Q: What does r2SCAN meta-GGA give for CdAlSbTe [R3m]?
A: The unit cell volume (hexagonal axes, 12 atoms) is 384.5 Å³.

Task: estimate the DFT (PBEsol) result for GaAl4As4Sb [I-4m2].
Answer: unit cell volume (20 atoms) 481.6 Å³ and volume per atom 24.08 Å³

Q: What does r2SCAN meta-GGA give for GaAl6P7 [Cm]?
A: The unit cell volume is 574.5 Å³ and the number of atoms in the cell is 28.

Task: estimate the HSE06+D3 result for C2H7ClN4O4Te [P-1].
Answer: unit cell volume (38 atoms) 444.7 Å³ and volume per atom 11.70 Å³